Computed values

| Crystal | Symmetry | Method | Remark | Result |
|---|---|---|---|---|
| Rb3(O2)2F | Immm | r2SCAN | - | unit cell volume 331.7 Å³; number of atoms in the cell 16; volume per atom 20.73 Å³ |
| La2MgAl2 | P4/mbm | r2SCAN | - | unit cell volume 283.1 Å³; number of formula units Z 2 |
| YOBiS<sub>2</sub> | P4/nmm, #129 | PBE+D3(BJ)-ATM | - | unit cell volume (10 atoms) 211.6 Å³ |
| Ag<sub>2</sub>Au<sub>2</sub>Ga | Cmcm, #63 | r2SCAN | - | unit cell volume (20 atoms) 356.4 Å³ |
| RbBiZn<sub>2</sub>Br<sub>8</sub> | R-3, #148 | r2SCAN+rVV10 | - | unit cell volume (hexagonal axes, Z = 3) 1137 Å³ |
| LaRhBN | P4/nmm | rev-vdW-DF2 | - | unit cell volume (Z = 2) 111.8 Å³ |
| boehmite (AlO(OH)) | Cmc2<sub>1</sub>, #36 | PBE0 | - | unit cell volume 128.6 Å³; number of atoms in the cell 16; volume per atom 8.040 Å³ |
| SrAg<sub>2</sub>GeS<sub>4</sub> | I-42m, #121 | r2SCAN | - | unit cell volume 361.1 Å³; number of atoms in the cell 16; volume per atom 22.57 Å³ |
| Hg<sub>10</sub>Te<sub>9</sub> | P3m1, #156 | r2SCAN | - | unit cell volume 691.0 Å³; number of atoms in the cell 19 |
| Pb<sub>3</sub>Mn<sub>5</sub>S<sub>8</sub> | P3m1, #156 | PET-OMat-S (machine-learned potential) | not the ground state | unit cell volume 425.6 Å³; number of formula units Z 1 |
| Mo<sub>2</sub>CrMn | Fm-3m, #225 | MACE-MPA-0 (machine-learned potential) | - | unit cell volume (16 atoms) 216.0 Å³; volume per atom 13.50 Å³ |
| SrTaF<sub>7</sub> | P2<sub>1</sub>/m, #11 | HSE06 | - | unit cell volume (Z = 2) 242.4 Å³; volume per atom 13.46 Å³ |
| LaC<sub>2</sub> | Immm, #71 | rev-vdW-DF2 | - | unit cell volume 290.5 Å³; number of atoms in the cell 18 |
| TlVO<sub>3</sub> | Cm, #8 | r2SCAN | - | unit cell volume (Z = 8) 648.4 Å³ |
| TiB | Pnma | HSEsol | - | unit cell volume (8 atoms) 82.24 Å³ |
| wurtzite GaN | P63mc | GFN1-xTB (tight binding) | - | unit cell volume 51.83 Å³; number of formula units Z 2 |
| Ni<sub>2</sub>CoSe<sub>3</sub> | P6<sub>3</sub>/mmc, #194 | r2SCAN | - | unit cell volume 197.2 Å³; number of atoms in the cell 12 |
| Hf<sub>3</sub>O<sub>5</sub> | C2/c, #15 | PBEsol | - | unit cell volume (Z = 4) 400.1 Å³ |
| Li2ZnGeSe4 | Pc | PET-MAD-S 1.6 (machine-learned potential) | - | unit cell volume 376.1 Å³; number of formula units Z 2 |
| SnV<sub>2</sub>Br<sub>6</sub> | P312, #149 | r2SCAN+rVV10 | - | unit cell volume (9 atoms) 258.7 Å³ |
| Pb<sub>15</sub>GdAsS<sub>15</sub> | R-3m, #166 | r2SCAN+rVV10 | - | unit cell volume (hexagonal axes) 2519 Å³; number of atoms in the cell 96 |
| C<sub>6</sub>H<sub>6</sub>INO | P2<sub>1</sub>, #4 | r2SCAN+D3(BJ) | - | unit cell volume (30 atoms) 341.6 Å³ |
| Si<sub>3</sub>GeO<sub>8</sub> | C2, #5 | PBEsol | - | unit cell volume 349.1 Å³; number of formula units Z 2 |
| 4H-SnS2 | P63mc | PBE+D3(BJ) | - | unit cell volume (6 atoms) 135.2 Å³ |
| SrPdTe | I4<sub>1</sub>md, #109 | vdW-DF2 | - | unit cell volume (12 atoms) 361.5 Å³; volume per atom 30.13 Å³ |
| alpha-CsReO<sub>4</sub> | I4<sub>1</sub>/amd, #141 | r2SCAN | - | unit cell volume 515.6 Å³; number of atoms in the cell 24 |
| La2CdSnO6 | P4/mmm | MACE-MPA-0 (machine-learned potential) | - | unit cell volume (Z = 1) 144.9 Å³ |
| CaHfN<sub>2</sub> | I4<sub>1</sub>/amd, #141 | r2SCAN | - | unit cell volume (16 atoms) 206.1 Å³ |
| Na<sub>3</sub>Li<sub>2</sub>RuO<sub>6</sub> | C2/m, #12 | r2SCAN | - | unit cell volume (24 atoms) 245.5 Å³; volume per atom 10.23 Å³ |
| orthorhombic BaLuInO4 | Pnma, orthorhombic | r2SCAN | - | unit cell volume (28 atoms) 406.0 Å³ |
| Li<sub>15</sub>Si<sub>4</sub> | I-43d, #220 | r2SCAN | - | unit cell volume (Z = 4) 1199 Å³ |
| Ta<sub>3</sub>NbC | C2/m, #12 | PBEsol | - | unit cell volume (20 atoms) 306.3 Å³ |